Ga₂Mn (I4/mmm) by PET-OMat-S (machine-learned potential) → unit-cell volume (6 atoms) 82.43 Å³
AgGa₂SrZn (I-4m2) by DFT (r2SCAN) → unit-cell volume (10 atoms) 210.5 Å³
In2GaAl3N6 (P3m1) by PET-OMat-S (machine-learned potential) → conventional cell volume 150.6 Å³, number of formula units Z 1
tungsten diarsenide (WAs₂) (P6₂22) by SevenNet-0 (machine-learned potential) → volume of the conventional unit cell (Z = 3) 144.4 Å³, volume per atom 16.05 Å³